First-principles data

When PbMnPa2O8 (Cmmm, no. 65) is calculated with r²SCAN shifted to the HSE06 gap, the n (E ∥ a, λ = 589 nm) is 2.43, the refractive index along the b axis at 589 nm is 2.02 and the refractive index n in the crystallographic c direction at λ = 589 nm is 2.90.

We ran r²SCAN shifted to the HSE06 gap on potassium pentafluorotellurate (Pbcm, no. 57) and found that its n (E ∥ a, λ = 589 nm) is 1.50, its refractive index along the b axis at 589 nm is 1.50 and its refractive index n in the crystallographic c direction at λ = 589 nm is 1.56.

We ran r²SCAN+rVV10 shifted to the HSE06 gap on KBaYBr6 (P-31c) and found that its ordinary-ray index of refraction at a wavelength of 589 nm is 1.77 and its refractive index n in the crystallographic c direction at λ = 589 nm is 1.74.